DFT results

With HSE06 hybrid DFT, we obtain for V2NAs (P63/mmc, No. 194) a unit-cell volume of 91.47 Å³ and a number of atoms in the cell of 8.

Calculations on Co3PtAl2 (Cm) with DFT (PBEsol) yield a unit-cell volume (Z = 2) of 145.0 Å³ and a volume per atom of 12.08 Å³.

With PET-OMAD-S (machine-learned potential), we obtain for RbTe (Pbam, No. 55) a unit-cell volume of 301.6 Å³ and a number of atoms in the cell of 8.

With GAM, we obtain for TaW3B4 (Pmm2) a unit-cell volume (Z = 1) of 82.44 Å³.

With MACE-MPA-0 (machine-learned potential), we obtain for rhombohedral Sb (R-3m, No. 166) a unit-cell volume (hexagonal axes) of 194.2 Å³ and a number of atoms in the cell of 6.

With DFT (PBE), we obtain for Cu2Sb (P4/nmm, No. 129) a unit-cell volume of 99.87 Å³ and a number of formula units Z of 2.

Calculations on WMo2Mn (Imm2, No. 44) with DFT (PBEsol) yield a unit-cell volume of 113.7 Å³ and a number of atoms in the cell of 8.

Calculations on IrAg7 (Fm-3m, No. 225) with DFT-LDA yield a unit-cell volume (Z = 4) of 506.0 Å³.

Calculations on SiO2 (I-42d) with PBE0 yield a unit-cell volume of 1322 Å³ and a number of formula units Z of 24.

Calculations on LiNCO (R3m, No. 160) with PET-OMAD-S (machine-learned potential) yield a unit-cell volume (hexagonal axes) of 128.8 Å³ and a number of atoms in the cell of 12.

Calculations on MoN (R3m, No. 160) with r2SCAN meta-GGA yield a unit-cell volume (hexagonal axes) of 119.8 Å³ and a number of formula units Z of 6.

With PBE+U, we obtain for Fe3MnSiO7 (P63, No. 173) a unit-cell volume (Z = 2) of 270.2 Å³ and a volume per atom of 11.26 Å³.